Simulation summary

Compound; Symmetry; Case; Functional; Remark; Result; measured
FrRb2At3; P-3m1; -; r2SCAN+rVV10 shifted to the HSE06 gap; -; "refractive index at long wavelengths 1.79; electronic permittivity 3.20; refractive index at 589 nm 1.84; birefringence at long wavelengths 0.005; birefringence at 589 nm 0.006; Abbe number 20"; -
AgAlSi3O8; P-1; -; DFT (r2SCAN); -; "electrons per atom (filled shells, Ag 4d) 9.9; band centre from the valence band top (filled shells, Ag 4d) -0.99 eV; electrons per atom (filled shells, Al 3p) 0.7; band centre from the valence band top (filled shells, Al 3p) -4.62 eV; electrons per atom (filled shells, Si 3p) 0.9; band centre from the valence band top (filled shells, Si 3p) -5.66 eV"; -
AgInS2 (silver indium sulfide); R-3m; T/K = 300; DFT (r2SCAN); -; "lattice thermal conductivity (a) 3.8 W/(m K); lattice thermal conductivity (b) 3.8 W/(m K); lattice thermal conductivity (c) 4.6 W/(m K)"; -
Gd2Rh3Al; R-3m; under 2.5 GPa; hybrid DFT (HSE06); -; calculated band gap 0.0 eV; -
Y3RhO6; R-3; -; DFT (r2SCAN); -; "mean phonon frequency (Y) 197 cm-1; mean phonon frequency (Rh) 238 cm-1; mean phonon frequency (O) 420 cm-1"; -
LaMg6Si2; P4/mmm; -; DFT (r2SCAN); -; states at the Fermi level 0.27 per eV per atom; -
Ti2BiAs; P63/mmc; -; DFT (r2SCAN); -; "elastic constant (C11) 165 GPa; elastic constant (C12) 67.9 GPa; elastic constant (C13) 78.8 GPa; elastic constant (C33) 164 GPa; elastic constant (C44) 95.2 GPa"; -
lanthanum hafnate pyrochlore; -; -; DFT (r2SCAN); -; cohesive energy with spin-orbit coupling 7.45 eV/atom; -
V3WFe2; Cmmm; -; DFT (r2SCAN); -; "magnetisation 0.22 T; spin polarisation at Fermi level 30 %"; -
Ta2CAs; P63/mmc; -; DFT (r2SCAN); -; "nearest neighbours (Ta–C) 2.22 Å; nearest neighbours (Ta–As) 2.66 Å"; -
Ca2Pt3InAl4; P-4m2; -; DFT (r2SCAN); -; "absorption of a small sphere in water (400 to 700 nm) 28 μm²/μm³; absorption of a small sphere in water (700 to 1350 nm) 4.4 μm²/μm³"; -
tetragonal perovskite barium titanate; -; shear strain of +3.6% between the [100] and [001] directions; MN15; -; calculated band gap 5.3 eV; unstrained BaTiO3 (tetragonal, P4mm): band gap 3.26 eV (298 K)
SrLaTe2; R-3m; wavelength: 1064, thickness: 10; DFT (PBEsol); -; "redness a* -4; yellowness b* -15; chroma C* 15; share of sunlight that a flat surface absorbs 67 %; transmittance of daylight through a film 10 nm thick 77 %; width of the hyperbolic range of photon energy 0.00 eV"; -
Ir3Al on amorphous HfO2; -; -; DFT (r2SCAN); a learned potential made the glass; "work function of the parted electrode 4.565 eV; unrelaxed work of separation 2.614 J/m²"; -
Bi3Se4; Cmmm; -; r2SCAN+rVV10; -; resistivity times mean free path along worst axis 21.5 ×10⁻¹⁶ Ω m²; -
Rb2AgNbS4; Fddd; (011) surface, Rb-terminated, with S beneath, from the bulk band edges; hybrid DFT (HSE06); -; surface ionization energy 4.8 eV; -
K2SrNb6Cl18; R-3; (10-11) surface, terminated by half a layer of Sr, with Cl beneath; DFT (r2SCAN); -; tensile surface stress averaged over directions -0.2 N/m; -
NaAgLiSb; P63mc; -; AM05; -; volume 22 Å³ per atom; -
La2PuB6C3; R-3m; -; PBEsol+SOC; not the ground state; "density of states within about 0.4 eV of the Fermi level 0.560 states/eV per atom; largest spin moment on one atom 4.436 μB; largest orbital moment on one atom, in size 2.413 μB; energy of mixing from PuB2C and LaB2C in the R-3m structure 70.40 meV/atom"; -
ScRh2Zn; P4/mmm; -; DFT (r2SCAN); -; "interband ε2 (3 eV) 11; interband ε2 (5 eV) 13"; -
NaAu(IO3)4; P1; -; DFT (r2SCAN); -; "hole mass (at 6° from c) 4.0 m_e; hole mass (at 2° from the normal to the ac plane) 8.3 m_e; hole mass (at 12° from a) 22 m_e"; -
3R-tantalum diselenide; -; under 2 GPa; rVV10; -; lowest optical phonon at the zone centre (negative if imaginary) 133.1 cm⁻¹; -
CoP; Pnma; -; DFT (r2SCAN); -; site moments (Co) 0.31 μB; -
hexagonal Al4SiC4; -; (20-21) surface; r2SCAN+rVV10; may be polar; surface energy 2.3 J/m²; -
NaLiPaTe3; Cmcm; -; r2SCAN+rVV10; -; formation energy -1.1 eV per atom; -
NaTlBi2; P-3m1; -; r2SCAN+rVV10; -; net magnetic moment 0.0 μB per atom; -
Sc6SbS4; Cmcm; -; DFT (r2SCAN); -; "electrons per atom (filled shells, Sc 3d) 2.0; band centre from the Fermi level (filled shells, Sc 3d) -2.87 eV; electrons per atom (filled shells, Sb 5s) 1.6; band centre from the Fermi level (filled shells, Sb 5s) -10.22 eV; electrons per atom (filled shells, Sb 5p) 4.0; band centre from the Fermi level (filled shells, Sb 5p) -3.38 eV"; -
Ag8CuNi; Cmmm; +3% biaxial strain in the (001) plane; PET-OMAD-S (machine-learned potential); -; lowest optical phonon at the zone centre (negative if imaginary) 56.59 cm⁻¹; -
YCuIn; P63/mmc; -; DFT (PBEsol); -; lowest optical phonon at the zone centre (negative if imaginary) 33.06 cm⁻¹; -
ordered Hf0.75Ti0.25O2; P-1; neutral V_O center, 2i site at (0.44, 0.16, 0.83), O-rich conditions; DFT (r2SCAN); -; "unrelaxed formation energy 6.23 eV; change of net moment 0.0 μB"; -
C; Fd-3m; interstitial Li; hybrid DFT (HSE06); further charges may be stable; "zero phonon line (hole capture at charge 0) 4.74 eV; relaxation energy (hole capture at charge 0) 1.38 eV; mean phonon energy (hole capture at charge 0) 78 meV; lower bound on the Huang Rhys factor (hole capture at charge 0) 17.6; classical barrier to nonradiative capture (hole capture at charge 0) 2.06 eV; emission peak if radiative (hole capture at charge 0) 3.36 eV"; -
a-Al–Nb–O (16.7 at.% Al, 16.7 at.% Nb and 66.7 at.% O); -; -; r2SCAN+rVV10; "a learned potential made the glass; this method failed its lab check; its conductivities tend to be low"; "Allen-Feldman thermal conductivity at 300 K 0.916 W/(m K); thermal diffusivity at 300 K 0.408 mm²/s"; -